DFT results

With PBEsol, we obtain for Ca3FeNb2O9 (P-3m1) a formation energy of -2.6 eV atom⁻¹. Calculations on TiGeO4 (I-4m2) (1 + 1 superlattice) with PET-MAD-S 1.6 (machine-learned potential) yield a lattice thermal conductivity (κxx + κyy + κzz)/3 at 300 K of 19.01 W/m·K, a phonon thermal conductivity perpendicular to the c-axis at 300 K of 21.23 W/m·K, a c-axis lattice thermal conductivity at 300 K of 14.57 W/m·K and a Tr(κL)/3 at 300 K with zero isotopic mass variance of 19.28 W/m·K. With r2SCAN+rVV10, we obtain for Pb6SSeTe4 (P3m1) a second-order elastic constant C13 of 37.40 GPa, a second-order elastic constant C33 of 68.83 GPa, a second-order elastic constant C44 of 45.77 GPa and a ν (Hill average) of 0.257. With r2SCAN+rVV10, we obtain for C12H10Br2FeN2O6 (P2_1/c) a dNN(Fe–O) of 2.09 angstrom. With r2SCAN+rVV10 with HSE06 band edges, we obtain for O on P's site in Sr3P4 (Fdd2) (site 16b at 0.09 0.17 0.99, in the growth that favours it most) (remark: further charges may be stable) a formation energy with the Fermi level at midgap of 1.86 eV. Calculations on Cu3Ti-type Cu3Sn (+1.6% biaxial strain in the (001) plane) with r²SCAN (remark: without LO-TO splitting) yield a top zone-centre optical mode of 208 cm-1. With PBEsol+SOC, we obtain for BaSrAg2P2 (P-3m1) (-1.2% biaxial strain in the (0001) plane) a lowest optical-branch frequency at the BZ center (negative for an imaginary mode) of 78.06 cm-1. Calculations on NaLa(SeO4)2 (P-1) with r²SCAN yield a modulus of the lanthanum nuclear quadrupole coupling e²Qq/h of 56.2 MHz and a frequency of the uppermost La NQR line of 11.3 MHz. Calculations on C14 TiZn2 (P63/mmc) with r²SCAN yield a Zn–Zn nearest-neighbor distance of 2.44 angstrom and a dNN(Ti–Zn) of 2.92 angstrom. Calculations on Rb3Y3HfSe8 (R-3m) with r2SCAN+rVV10 yield a formation energy of -1.9 eV atom⁻¹. Calculations on WC-type niobium nitride (P-6m2) with HSE06 yield a theoretical energy band gap of 0.0 eV. In experiments on NbN (phase not stated), the band gap is 0 eV (a metal, no gap). With r2SCAN+rVV10, we obtain for amorphous Zn0.67Ge0.25Ga0.08O1.29 (remark: a learned potential made the glass; this method failed its lab check; its conductivities tend to be low) a kAF (T = 300 K) of 0.703 W/m·K and a coefficient of thermal diffusivity at 300 K of 0.279 mm²/s. With PBEsol, we obtain for MgNi2O3 (C2/m) (remark: doubtful) a harmonic mean of the directional hole effective masses of 2.122 mₑ. With r²SCAN, we obtain for Mg hopping between interstitial positions in zirconium silicate (I4_1/amd) (zircon-type, 2+ charge state) an Em along [0 0 1] of 0.33 eV and an upper bound on the 3D migration barrier of 2.13 eV. Calculations on Zr2TiPtS8 (P2/m) (+1.2% uniaxial strain along [010]) with rev-vdW-DF2 yield a strain energy of 1.168 meV atom⁻¹ and a σ_uniaxial (tensile > 0) of 1.609 GPa. Calculations on Cu2MgGeSe4 (I-42m) with r²SCAN yield a bulk modulus B0 of 63 GPa.